DFT results

When Ba3Mg7Al2 intermetallic in R-3m is calculated with r2SCAN, the free-carrier plasma frequency is 2.86 eV, the vF,rms is 3.91 ×10⁵ m/s, the figure of merit ρ0λ is 25.8 ×10⁻¹⁶ Ω m², the lowest free-carrier plasma energy is 2.79 eV, the maximum plasma frequency is 2.89 eV and the resistivity–mean free path product along the best axis is 25.3 ×10⁻¹⁶ Ω m².

When LaMg11Zn in C2/m is calculated with r2SCAN, the free-carrier plasma frequency is 4.19 eV, the vF,rms is 6.66 ×10⁵ m/s, the figure of merit ρ0λ is 20.3 ×10⁻¹⁶ Ω m², the lowest free-carrier plasma energy is 3.43 eV, the maximum plasma frequency is 5.33 eV and the resistivity–mean free path product along the best axis is 13.5 ×10⁻¹⁶ Ω m².

We ran r2SCAN+U on the magnesium vanadium oxide MgV6O15 in Cm and found that its free-carrier plasma frequency is 1.09 eV, its vF,rms is 3.36 ×10⁵ m/s, its figure of merit ρ0λ is 140 ×10⁻¹⁶ Ω m², its lowest free-carrier plasma energy is 0.02 eV, its maximum plasma frequency is 1.88 eV and its resistivity–mean free path product along the best axis is 46.7 ×10⁻¹⁶ Ω m².

We ran r2SCAN on Zr5Ge3 in I4/mcm and found that its free-carrier plasma frequency is 2.47 eV, its vF,rms is 2.20 ×10⁵ m/s, its figure of merit ρ0λ is 19.7 ×10⁻¹⁶ Ω m², its lowest free-carrier plasma energy is 1.72 eV, its maximum plasma frequency is 2.77 eV and its resistivity–mean free path product along the best axis is 16.0 ×10⁻¹⁶ Ω m².

We ran r2SCAN on TiCu4In intermetallic in F-43m and found that its free-carrier plasma frequency is 1.87 eV, its vF,rms is 1.75 ×10⁵ m/s and its figure of merit ρ0λ is 27.9 ×10⁻¹⁶ Ω m².

We ran r2SCAN on the palladium platinum antimonide Pd3PtSb in C2/m and found that its free-carrier plasma frequency is 4.51 eV, its vF,rms is 5.07 ×10⁵ m/s, its figure of merit ρ0λ is 13.5 ×10⁻¹⁶ Ω m², its lowest free-carrier plasma energy is 3.41 eV, its maximum plasma frequency is 4.99 eV and its resistivity–mean free path product along the best axis is 11.5 ×10⁻¹⁶ Ω m².

We ran r2SCAN on Ta4VMo5 intermetallic in P4/mmm and found that its free-carrier plasma frequency is 7.50 eV, its vF,rms is 7.52 ×10⁵ m/s, its figure of merit ρ0λ is 7.20 ×10⁻¹⁶ Ω m², its lowest free-carrier plasma energy is 6.94 eV, its maximum plasma frequency is 7.77 eV and its resistivity–mean free path product along the best axis is 6.69 ×10⁻¹⁶ Ω m².

We ran r2SCAN on PtAu3 in R-3m and found that its free-carrier plasma frequency is 7.22 eV, its vF,rms is 9.54 ×10⁵ m/s, its figure of merit ρ0λ is 9.28 ×10⁻¹⁶ Ω m², its lowest free-carrier plasma energy is 6.72 eV, its maximum plasma frequency is 7.45 eV and its resistivity–mean free path product along the best axis is 8.31 ×10⁻¹⁶ Ω m².